Calculated properties

With r²SCAN, we obtain for monoclinic MgZn11Al in C2/m a mean Bader charge (Mg) of 1.62 e, a mean Bader charge (Zn) of -0.24 e and a mean Bader charge (Al) of 0.99 e.